Simulation summary

## KNaMg2Si4O10F2 (space group C2/m), holes
r2SCAN with spin–orbit coupling results
remark: The holes are so heavy that they may hop rather than move in bands, which the calculation assumes
thermoelectric power at 600 K and a carrier density of 1e+18 cm⁻³: 801 μV K⁻¹
thermoelectric power at 600 K and a carrier density of 1e+19 cm⁻³: 602 μV K⁻¹
thermoelectric power at 600 K and a carrier density of 1e+20 cm⁻³: 404 μV K⁻¹
thermoelectric power at 600 K and a carrier density of 1e+21 cm⁻³: 207 μV K⁻¹

## Ba3Si2B6O16 (space group P-1, no. 2), p-type carriers
r2SCAN with spin–orbit coupling results
remark: The holes are so heavy that they may hop rather than move in bands, which the calculation assumes
thermoelectric power at 600 K and a carrier density of 1e+18 cm⁻³: 814 μV K⁻¹
thermoelectric power at 600 K and a carrier density of 1e+19 cm⁻³: 615 μV K⁻¹
thermoelectric power at 600 K and a carrier density of 1e+20 cm⁻³: 417 μV K⁻¹
thermoelectric power at 600 K and a carrier density of 1e+21 cm⁻³: 217 μV K⁻¹

## DyCdGa (space group P-62m, no. 189), n-type conduction
hybrid DFT (HSE06) results
thermoelectric power at 600 K and a carrier density of 1e+18 cm⁻³: -19 μV K⁻¹
thermoelectric power at 600 K and a carrier density of 1e+19 cm⁻³: -19 μV K⁻¹
thermoelectric power at 600 K and a carrier density of 1e+20 cm⁻³: -20 μV K⁻¹
thermoelectric power at 600 K and a carrier density of 1e+21 cm⁻³: -23 μV K⁻¹

## cubic ZrW2O8 (space group P213, no. 198), n-type conduction
r2SCAN with spin–orbit coupling results
thermoelectric power at 600 K and a carrier density of 1e+18 cm⁻³: -761 μV K⁻¹
thermoelectric power at 600 K and a carrier density of 1e+19 cm⁻³: -562 μV K⁻¹
thermoelectric power at 600 K and a carrier density of 1e+20 cm⁻³: -363 μV K⁻¹
thermoelectric power at 600 K and a carrier density of 1e+21 cm⁻³: -157 μV K⁻¹

## RhSnTe (space group P21/c, no. 14), p-type carriers
HSE06 with spin–orbit coupling results
thermoelectric power at 600 K and a carrier density of 1e+18 cm⁻³: 447 μV K⁻¹
thermoelectric power at 600 K and a carrier density of 1e+19 cm⁻³: 369 μV K⁻¹
thermoelectric power at 600 K and a carrier density of 1e+20 cm⁻³: 210 μV K⁻¹
thermoelectric power at 600 K and a carrier density of 1e+21 cm⁻³: 86 μV K⁻¹

## SrH4P2O6 (space group P-1, no. 2), n-type conduction
r2SCAN with spin–orbit coupling results
thermoelectric power at 600 K and a carrier density of 1e+18 cm⁻³: -771 μV K⁻¹
thermoelectric power at 600 K and a carrier density of 1e+19 cm⁻³: -572 μV K⁻¹
thermoelectric power at 600 K and a carrier density of 1e+20 cm⁻³: -374 μV K⁻¹
thermoelectric power at 600 K and a carrier density of 1e+21 cm⁻³: -181 μV K⁻¹

## BaZr(AsO4)2 (space group C2/m, no. 12), n-type conduction
r2SCAN with spin–orbit coupling results
thermoelectric power at 600 K and a carrier density of 1e+18 cm⁻³: -632 μV K⁻¹
thermoelectric power at 600 K and a carrier density of 1e+19 cm⁻³: -433 μV K⁻¹
thermoelectric power at 600 K and a carrier density of 1e+20 cm⁻³: -235 μV K⁻¹
thermoelectric power at 600 K and a carrier density of 1e+21 cm⁻³: -60 μV K⁻¹

## BaMgGe (space group P4/nmm, no. 129), p-type carriers
r2SCAN with spin–orbit coupling results
remark: The undoped crystal's own electrons and holes change the coefficient by 10 μV/K or more up to 10²⁰ per cm³ at 300 K, up to 10²⁰ at 600 K and up to 10²¹ at 900 K, and the second set's often at heavier doping and lower temperature too. Those values hang on the overlap, and on giving electrons and holes the same relaxation time. r2SCAN can close a real gap. HSE06 gives these bands no gap
thermoelectric power at 600 K and a carrier density of 1e+18 cm⁻³: 24 μV K⁻¹
thermoelectric power at 600 K and a carrier density of 1e+19 cm⁻³: 25 μV K⁻¹
thermoelectric power at 600 K and a carrier density of 1e+20 cm⁻³: 30 μV K⁻¹
thermoelectric power at 600 K and a carrier density of 1e+21 cm⁻³: 34 μV K⁻¹